First-principles data

AmZn5 [P6/mmm] was studied in DFT-r2SCAN, where its Im ε_inter at ħω = 0.5 eV equals 63, its Im ε_inter at ħω = 0.75 eV equals 66, its Im ε_inter at ħω = 1 eV equals 46, its Im ε_inter at ħω = 1.25 eV equals 28, its Im ε_inter at ħω = 1.5 eV equals 21 and its Im ε_inter at ħω = 2 eV equals 22. VS [Cmcm] was studied in DFT-r2SCAN, where its C11 equals 145 GPa, its C12 equals 53.3 GPa, its C13 equals 71.4 GPa, its C22 equals 155 GPa, its C23 equals 73.3 GPa and its C33 equals 190 GPa. SnPb5O8 [P-1] was studied in rev-vdW-DF2, where its optical transition energy (median) equals 4.935 eV. Rh2SbTe [P-6m2, no. 187] was studied in DFT-r2SCAN, where its hyperbolic bandwidth equals 0.00 eV and its average interband contribution to Im(ε) in the 800–2500 nm range equals 30.